{"compound": "Ra2CdGe2O7", "space_group": "P-421m", "method": "DFT (r2SCAN)", "energy above hull (E_hull) [meV/atom]": 0.0, "cohesive energy per atom [eV/atom]": 4.89, "density [g/cm3]": 6.28, "energy of formation including the spin-orbit interaction [eV/atom]": -2.254}
{"compound": "KCuPO₄·H₂O", "space_group": "P2₁/c", "method": "DFT (r2SCAN)", "energy above hull (E_hull) [meV/atom]": 1, "cohesive energy per atom [eV/atom]": 4.42, "density [g/cm3]": 3.00}
{"compound": "RbK2TaTe4", "space_group": "I-42m", "method": "r²SCAN+rVV10", "energy above hull (E_hull) [meV/atom]": 26, "cohesive energy per atom [eV/atom]": 3.56, "density [g/cm3]": 4.54, "energy of formation including the spin-orbit interaction [eV/atom]": -0.926}
{"compound": "C₁₉H₁₂O₂S₂", "space_group": "C2/c", "method": "r²SCAN+rVV10", "energy above hull (E_hull) [meV/atom]": 201, "cohesive energy per atom [eV/atom]": 5.38, "density [g/cm3]": 1.59}